DFT results

[r²SCAN+rVV10] Lu3CuS5 in P2/m, #10: net spin moment = 0.00 Bohr magnetons per atom
[DFT-r2SCAN] Mg2Mn3Ga in R-3m, #166: net spin moment = 0.00 Bohr magnetons per atom
[DFT-HSE06] rock-salt MnO in Fm-3m: net spin moment = 0.00 Bohr magnetons per atom
[DFT-r2SCAN] Cs2PbPdF6 in Fm-3m, #225: net spin moment = 0.00 Bohr magnetons per atom
[r²SCAN+rVV10] Cs3Ce2BiTe6 in C2/m, #12: net spin moment = 0.00 Bohr magnetons per atom
[DFT-r2SCAN] LiAuGe2Cl6 in Pa-3, #205: net spin moment = 0.00 Bohr magnetons per atom
[SOGGA11] CrAl3 in I4/mmm, #139, uniaxial [001] strain of -2% (remark: not the ground state): net spin moment = 0.44 Bohr magnetons per atom
[DFT (LDA)] VHf2S2Se4 in C2, #5: net spin moment = 0.12 Bohr magnetons per atom
[DFT-r2SCAN] YScTi2Ge2 in P4mm: net spin moment = 0.00 Bohr magnetons per atom
[DFT-r2SCAN] Hf3Zr3FeGa2 in P-62m, #189: net spin moment = 0.00 Bohr magnetons per atom
[r²SCAN+U+rVV10] chromous iodide in C2/m, #12: net spin moment = 0.00 Bohr magnetons per atom
[DFT (LDA)] MnFeNiGa in F-43m, (110) surface, 4.0 Å film: net spin moment = 1.59 Bohr magnetons per atom
[DFT-r2SCAN] La2V3Si4 in P21/c, #14: net spin moment = 0.00 Bohr magnetons per atom
[DFT (LDA)] iron monoboride in Pnma, #62, 90° magnetic spiral: net spin moment = 0.00 Bohr magnetons per atom; vs lab value: FeB (FeB type, Pnma): saturation moment per atom 0.56 μB (bulk magnetic measurements)
[DFT-HSE06] LaTa3O9 in Pnma, #62: net spin moment = 0.00 Bohr magnetons per atom
[DFT-r2SCAN] W7Mo24Ge in Fm-3m, #225: net spin moment = 0.00 Bohr magnetons per atom